DFT results

CsMgI<sub>3</sub> (cesium magnesium iodide) in P6<sub>3</sub>/mmc, hexagonal | r2SCAN+rVV10 | cell volume (10 atoms): 401.9 Å³
B2 YIr | revTPSS | volume of the conventional unit cell (2 atoms): 39.16 Å³ | volume per atom: 19.58 Å³
TiMo<sub>5</sub> in P2/m, monoclinic | EAM (force field) | unit cell volume: 95.26 Å³ | number of atoms in the cell: 6
SbAlPAs in Pmm2, orthorhombic | PET-OMat-S (machine-learned potential) | unit-cell volume: 90.73 Å³ | number of formula units Z: 1